First-principles data

crystal	symmetry	method	result
K2Re3S6	#15	r²SCAN+rVV10	unit cell volume 1883 Å³; number of formula units Z 8
MgYRh2Ge2	#164	r²SCAN	unit cell volume (Z = 1) 104.6 Å³
In3Te2S	#139	GGA-PBEsol	unit-cell volume (12 atoms) 323.6 Å³
Ti2V3Cu	#166	HSE	unit cell volume (hexagonal axes, 18 atoms) 255.5 Å³